Simulation summary

MoPt (Pmma) / r2SCAN+D4 / unit-cell volume (4 atoms): 60.08 Å³
ReAlSi (P4/nmm) / PET-OMAD-S (machine-learned potential) / unit-cell volume (Z = 2): 80.74 Å³ / volume per atom: 13.46 Å³